Calculated properties

- MnRuPdGa in F4̄3m, Ru-99 Mossbauer data: r²SCAN ruthenium isomer shift referenced to metallic ruthenium -0.56 mm/s, quadrupolar coupling constant at the Ru nucleus 0.01 mm/s, V_zz at the Ru nucleus 0.139 ×10²¹ V/m², ruthenium electric field gradient (EFG) asymmetry parameter 0.00
- CaRu₂Al₁₀ in Cmcm, Ru-99 Mossbauer data: r²SCAN ruthenium isomer shift referenced to metallic ruthenium -0.33 mm/s, quadrupolar coupling constant at the Ru nucleus 0.25 mm/s, V_zz at the Ru nucleus 3.23 ×10²¹ V/m², ruthenium electric field gradient (EFG) asymmetry parameter 0.53
- MnRu₄Ga₃ in I4/mmm, Ru-99 Mossbauer data: r²SCAN ruthenium isomer shift referenced to metallic ruthenium -0.47 mm/s, quadrupolar coupling constant at the Ru nucleus 0.12 mm/s
- YRuRhGe₂ in I4̄m2, Ru-99 Mossbauer data: r²SCAN ruthenium isomer shift referenced to metallic ruthenium -0.47 mm/s, quadrupolar coupling constant at the Ru nucleus -0.02 mm/s
- ScCoRuSi₂ in I4̄m2, Ru-99 Mossbauer data: r²SCAN ruthenium isomer shift referenced to metallic ruthenium -0.17 mm/s, quadrupolar coupling constant at the Ru nucleus 0.22 mm/s, V_zz at the Ru nucleus 2.90 ×10²¹ V/m², ruthenium electric field gradient (EFG) asymmetry parameter 0.00
- V₃RuIr₆ in P2₁/m, Ru-99 Mossbauer data: r²SCAN ruthenium isomer shift referenced to metallic ruthenium -0.05 mm/s, quadrupolar coupling constant at the Ru nucleus -0.24 mm/s, V_zz at the Ru nucleus -3.12 ×10²¹ V/m², ruthenium electric field gradient (EFG) asymmetry parameter 0.53